compound  symmetry  case  theory  remark  result
La₄PCl₅  C2/m, no. 12  -  r²SCAN+rVV10  -  ρλ along the worst axis 220 ×10⁻¹⁶ Ω m²
a-Si₀.₆₃Mg₀.₃₇O₁.₆₃  -  -  r²SCAN+rVV10  a learned potential made the glass  ρ 2.60 g/cm3
ZnTa2O6  P42/mnm  Co on Zn's site  r²SCAN with HSE06 band edges  further charges may be stable  no. of unpaired electrons for defect charge +3 2; no. of unpaired electrons for defect charge +2 1; no. of unpaired electrons for defect charge +1 4; no. of unpaired electrons for defect charge 0 3; no. of unpaired electrons for defect charge -1 2
ordered AlSb₀.₄As₀.₆  Cm, no. 8  -  PET-OMAD-S (machine-learned potential)  -  frequency of the lowest Γ-point optical mode (negative values denote imaginary frequencies) 59.07 cm⁻¹
Ca₂Se₃O₈  P-1, no. 2  Li atom occupying a Ca lattice site, crystallographic site 2i, (x, y, z) = (0.21, 0.34, 0.04)  r²SCAN with HSE06 band edges  -  acceptor level (0/-1) above E_v 1.44 eV; acceptor level (0/-1) below E_c 3.48 eV
W₂ScLaC₃  Cm, no. 8  -  r²SCAN  -  average Bader volume of La 19.8 Å³; average Bader volume of Sc 11.0 Å³; average Bader volume of W 16.7 Å³; average Bader volume of C 13.5 Å³
Bi₂In₂Au₂Rh  C2/m, no. 12  -  r²SCAN  -  density of electronic states at ε_F 0.37 per eV per atom
delafossite ScCuO₂  R-3m, no. 166  interstitial H atom  r²SCAN with HSE06 band edges  -  zero-phonon transition energy for hole capture by the q = -1 defect 2.13 eV; lattice relaxation energy for hole capture by the -1 charge state 0.47 eV; ⟨ħω⟩ (h⁺ capture, initial q = -1) 61 meV; lower bound on the Huang–Rhys factor S for hole capture in charge state -1 7.6; classical nonradiative hole-trapping barrier (defect charge -1 before capture) 1.48 eV; luminescence peak if a centre of charge -1 captures a hole radiatively 1.66 eV
a-Te₀.₅₉As₀.₃₅Sb₀.₀₆  -  -  r²SCAN with HSE06's shift  a learned potential made the glass; this method failed a lab check: Tauc gap, between like materials  computed Tauc band gap 0.571 eV
Sr2PtSbN  P4/mmm  -  r²SCAN+rVV10  -  N_4d(E_F) of Sr in states/(eV·Sr atom) 0.099; N_5d(E_F) of Pt in states/(eV·Pt atom) 0.34; N_5s(E_F) of Sb in states/(eV·Sb atom) 0.012; N_5p(E_F) of Sb in states/(eV·Sb atom) 0.38; N_2p(E_F) of N in states/(eV·N atom) 0.32
AlNaPoTe  Ima2, no. 46  -  r²SCAN+D3(BJ)-ATM  -  mean electronic dielectric constant ε_∞ 7.408; polarization-averaged long-wavelength refractive index 2.722
rock-salt MnN  Fm-3m  neutral N vacancy, N-rich  r²SCAN  -  defect formation energy 0.75 eV
PtTeCl2  P-1  sheet, 1 layer  vdW-DF-cx  -  VBM depth below vacuum 6.93 eV
SnGa₂MgN₄  I-42m, no. 121  -  r²SCAN  -  average Bader volume of Mg 5.1 Å³; average Bader volume of Ga 9.7 Å³; average Bader volume of Sn 13.9 Å³; average Bader volume of N 15.5 Å³
VCsH₂Br₈  P-1, no. 2  -  r²SCAN+rVV10  -  energy above the convex hull 38 meV per atom; E_coh 2.67 eV per atom; mass density 4.14 g/cm3
CaFe2Si4O12  C2  -  derived from the RPA on the spins' coupling (on r²SCAN+U's orbitals)  -  RPA energy of the ferromagnetic state relative to the most stable antiparallel order 5.3 meV per magnetic atom